Formula & Symmetry & System & Functional & Average electron effective mass [m_0] \\
\hline
Ba2CoPaO6 & Fm-3m & - & r2SCAN+U & 5.80 \\
Bi1 P1 Sr3 & Pnma & - & r2SCAN+rVV10 & 0.17 \\
CsPaV2O7 & P4/mmm & - & r2SCAN & 6.80 \\
O6 Pb2 Ta1 Y1 & C2/m & - & r2SCAN & 0.36 \\
Cu3AgCd2Ge2S4Se4 & C2 & - & TASK & 0.16 \\
KTlO & C2/m & +1.6% uniaxial strain along [100] & PBEsol & 0.39 \\
dicesium oxide (Cs2O) & P-3m1 & - & r2SCAN+rVV10 & 0.40 \\
Au1 Na2 Np1 O6 & C2/m & - & r2SCAN & 3.30 \\